First-principles data

Task: estimate the r2SCAN meta-GGA result for CsV3Bi4Se in P6/mmm, #191.
Answer: crystallographic density Dx 7.44 g/cc, cohesion energy 3.22 eV atom⁻¹ and electronic DOS g(EF) 0.359 per eV per atom

Task: estimate the r2SCAN meta-GGA result for Ba2Cd in I4/mmm, #139.
Answer: crystallographic density Dx 4.52 g/cc, cohesion energy 1.98 eV atom⁻¹ and electronic DOS g(EF) 1.05 per eV per atom

Q: What does r2SCAN meta-GGA give for Co3GeSi2 in Pmc2_1, #26?
A: The crystallographic density Dx is 7.05 g/cc, the energy relative to the most stable decomposition products is 47 meV/atom and the cohesion energy is 4.87 eV atom⁻¹.

Q: What does rev-vdW-DF2 give for Hg5O2 in P-1, #2?
A: The crystallographic density Dx is 12.00 g/cc and the electronic DOS g(EF) is 0.13 per eV per atom.

Q: What does DFT (PBE) give for CsCu3Se2 in P-3m1, #164?
A: The crystallographic density Dx is 4.30 g/cc, the energy relative to the most stable decomposition products is -15 meV/atom and the cohesion energy is 3.22 eV atom⁻¹.

Task: estimate the r2SCAN+U result for RbMnCl4 in P4/mmm.
Answer: crystallographic density Dx 2.63 g/cc, energy relative to the most stable decomposition products 112 meV/atom and electronic DOS g(EF) 0.11 per eV per atom

Q: What does r2SCAN+U give for CoSnF6 in R-3?
A: The crystallographic density Dx is 4.52 g/cc and the energy relative to the most stable decomposition products is -73 meV/atom.

Q: What does r2SCAN+rVV10 give for TcTe2Cl12 in R-3m, #166?
A: The crystallographic density Dx is 2.13 g/cc, the energy relative to the most stable decomposition products is 45 meV/atom and the cohesion energy is 2.66 eV atom⁻¹.

Task: estimate the r2SCAN+rVV10 result for Pb3InTe4 in R-3m, #166.
Answer: crystallographic density Dx 7.86 g/cc, cohesion energy 3.18 eV atom⁻¹ and electronic DOS g(EF) 0.373 per eV per atom

Task: estimate the r2SCAN+rVV10 result for BaSiO2S in P2_12_12_1, #19.
Answer: crystallographic density Dx 3.79 g/cc, energy relative to the most stable decomposition products 35 meV/atom and cohesion energy 5.94 eV atom⁻¹

Task: estimate the DFT (PBE) result for Ta5RhB4 in P4/mnc, #128.
Answer: crystallographic density Dx 14.17 g/cc, energy relative to the most stable decomposition products 107 meV/atom, cohesion energy 7.79 eV atom⁻¹ and electronic DOS g(EF) 0.61 per eV per atom

Q: What does r2SCAN meta-GGA give for Li3Ni2SbO6 in C2/m, #12?
A: The crystallographic density Dx is 5.29 g/cc and the cohesion energy is 4.56 eV atom⁻¹.

Q: What does r2SCAN meta-GGA give for rocksalt AgCl?
A: The crystallographic density Dx is 5.58 g/cc and the energy relative to the most stable decomposition products is -57 meV/atom.
Experimentally, AgCl (Fm-3m) has a density of 5.6 g/cm³ (cerargyrite).

Task: estimate the optB86b-vdW result for Tl3In2F7 in P1, #1.
Answer: crystallographic density Dx 6.82 g/cc

Q: What does r2SCAN meta-GGA give for Rb2O2 in P63/mmc?
A: The crystallographic density Dx is 4.08 g/cc, the energy relative to the most stable decomposition products is 67 meV/atom and the cohesion energy is 2.85 eV atom⁻¹.
When Rb2O2 (orthorhombic, Immm) is measured, the density is 3.65 g/cm³.

Task: estimate the DFT (PBEsol) result for Mg3In2 in R-3m, #166.
Answer: crystallographic density Dx 4.355 g/cc, average nearest-neighbour interatomic distance 3.009 Å, a 5.108 Å, cell length c 15.32 Å and avg. 1NN shell distance (Mg site) 3.190 Å

Task: estimate the r2SCAN meta-GGA result for SrYbF4 in I4_1/amd, #141.
Answer: crystallographic density Dx 6.15 g/cc, energy relative to the most stable decomposition products 6 meV/atom and cohesion energy 5.35 eV atom⁻¹

Q: What does r2SCAN meta-GGA give for Ca2Cu2ZnGe3 in Amm2, #38?
A: The crystallographic density Dx is 5.38 g/cc, the energy relative to the most stable decomposition products is 28 meV/atom, the cohesion energy is 3.60 eV atom⁻¹ and the electronic DOS g(EF) is 0.36 per eV per atom.

Task: estimate the r2SCAN+D4 result for Si2H5Cl2 in P1, #1.
Answer: crystallographic density Dx 1.39 g/cc

Task: estimate the r2SCAN meta-GGA result for CeN in Fm-3m, #225.
Answer: crystallographic density Dx 7.81 g/cc, energy relative to the most stable decomposition products -166 meV/atom, cohesion energy 6.08 eV atom⁻¹ and electronic DOS g(EF) 0.88 per eV per atom
In the lab, it shows a density of 8.08 g/cm³ (B1) and a cohesive energy of 293 kcal/mol (six-coordinate structure).

Task: estimate the r2SCAN meta-GGA result for MgTl in R-3m, #166.
Answer: crystallographic density Dx 7.69 g/cc, energy relative to the most stable decomposition products 25 meV/atom, cohesion energy 1.92 eV atom⁻¹ and electronic DOS g(EF) 0.37 per eV per atom

Task: estimate the r2SCAN meta-GGA result for NaTlSe2 in R-3m.
Answer: crystallographic density Dx 6.29 g/cc, energy relative to the most stable decomposition products 28 meV/atom and cohesion energy 2.71 eV atom⁻¹

Q: What does r2SCAN meta-GGA give for KPb2AcO6 in Pmn2_1, #31?
A: The crystallographic density Dx is 8.45 g/cc and the cohesion energy is 4.52 eV atom⁻¹.

Task: estimate the DFT (PBE) result for NaSr2InSn2 in Pmc2_1, #26 (no spin).
Answer: crystallographic density Dx 4.79 g/cc, cohesion energy 2.67 eV atom⁻¹ and electronic DOS g(EF) 0.21 per eV per atom